Simulation summary

When TiNbGe4 (F222) is calculated with DFT (r2SCAN), the cell volume (24 atoms) is 384.5 Å³.
When Ca2ZrPbO6 (Fm-3m) is calculated with MACE-MPA-0 (machine-learned potential), the cell volume is 596.1 Å³ and the number of atoms in the cell is 40.
When Ba2Pd4AgGe3 (P-4m2) is calculated with DFT (r2SCAN), the cell volume (10 atoms) is 213.9 Å³.
When half-Heusler CdCuSb is calculated with DFT (LDA), the cell volume is 236.0 Å³ and the number of atoms in the cell is 12.
When Ba20OTe19 (Cc, no. 9) is calculated with r²SCAN+rVV10, the cell volume is 6853 Å³ and the number of atoms in the cell is 160.
We ran DFT (r2SCAN) on boron fluoride oxide (Pca2_1, no. 29) and found that its cell volume (12 atoms) is 114.7 Å³ and its volume per atom is 9.560 Å³.
When GdNaS2 (R-3m) is calculated with DFT (r2SCAN), the cell volume (hexagonal axes, 12 atoms) is 277.2 Å³.
When TiTaSi4 (F222) is calculated with DFT-PBEsol, the cell volume (Z = 4) is 338.6 Å³ and the volume per atom is 14.11 Å³.
When Pr2OCl3 (C2/m, no. 12) is calculated with r²SCAN+rVV10, the cell volume is 588.0 Å³, the number of atoms in the cell is 24 and the volume per atom is 24.50 Å³.
When Hg2Sn2STe3 (Pmmm) is calculated with DFT (r2SCAN), the cell volume is 225.9 Å³ and the number of formula units Z is 1.
When TaPtS4 (P2/m, no. 10) is calculated with PBE+D3(BJ), the cell volume (6 atoms) is 114.6 Å³.
When TlBi2F7 (P2_1/c, no. 14) is calculated with r²SCAN+rVV10, the cell volume is 639.2 Å³ and the number of formula units Z is 4.
We ran DFT (r2SCAN) on IrAgCu2Ga4 (P3m1, no. 156) and found that its cell volume (Z = 1) is 122.5 Å³.
When Ba2CaSnSe2S2 (P2/m) is calculated with DFT (r2SCAN), the cell volume (Z = 1) is 240.7 Å³ and the volume per atom is 30.09 Å³.
When TiWSn2 (P-1, no. 2) is calculated with DFT (r2SCAN), the cell volume is 1631 Å³ and the number of formula units Z is 20.
When PtCu3Au4 (C2/m) is calculated with DFT (r2SCAN), the cell volume (Z = 2) is 243.4 Å³.
When KCdSb (P4/nmm, no. 129) is calculated with PET-OMAD-S (machine-learned potential), the cell volume is 185.9 Å³, the number of formula units Z is 2 and the volume per atom is 30.99 Å³.
When B4 magnesium monosulfide is calculated with r²SCAN+rVV10, the cell volume (4 atoms) is 90.02 Å³.
We ran DFT (r2SCAN) on Rh17Ge22 (I-42d, no. 122) and found that its cell volume is 2491 Å³, its number of atoms in the cell is 156 and its volume per atom is 15.97 Å³.
We ran DFT (r2SCAN) on V2GeSn (P3m1, no. 156) and found that its cell volume is 76.48 Å³, its number of formula units Z is 1 and its volume per atom is 19.12 Å³.
We ran PET-OMAD-S (machine-learned potential) on Y2SeSTe (Imm2, no. 44) and found that its cell volume is 298.4 Å³ and its number of formula units Z is 2.
When CaPbZn2O2S2 (P3m1) is calculated with LDA+U, the cell volume is 138.4 Å³ and the number of formula units Z is 1.
When Tl2SBr5Cl (I4mm) is calculated with DFT (r2SCAN), the cell volume is 535.2 Å³ and the number of formula units Z is 2.
We ran DFT (r2SCAN) on YScAg4 (Cmmm) and found that its cell volume (12 atoms) is 238.9 Å³ and its volume per atom is 19.91 Å³.
We ran hybrid DFT (HSE06) on CuAgHgSiTe4 (I-4, no. 82) and found that its cell volume is 477.6 Å³ and its number of atoms in the cell is 16.
We ran SevenNet-0 (machine-learned potential) on Pt4Pd3Al (I4/mmm, no. 139) and found that its cell volume (16 atoms) is 246.7 Å³.
When La3Rh7As4 (C2/m) is calculated with DFT (r2SCAN), the cell volume is 506.8 Å³, the number of formula units Z is 2 and the volume per atom is 18.10 Å³.
When TlCu3SeS (C2/m, no. 12) is calculated with HISS, the cell volume is 468.4 Å³ and the number of atoms in the cell is 24.
We ran DFT (r2SCAN) on NaAu4Ga2 (P2_1/c, no. 14) and found that its cell volume is 512.7 Å³, its number of atoms in the cell is 28 and its volume per atom is 18.31 Å³.
We ran rev-vdW-DF2 on thallium monofluoride (P-3m1, no. 164) and found that its cell volume is 105.5 Å³ and its number of formula units Z is 2.
We ran r²SCAN+rVV10 on Mg2Cu (Fddd, no. 70) and found that its cell volume is 844.8 Å³ and its number of atoms in the cell is 48.
We ran DFT-PBE on niobium tetratelluride (P4/mcc, no. 124) and found that its cell volume is 303.7 Å³, its number of formula units Z is 2 and its volume per atom is 30.37 Å³.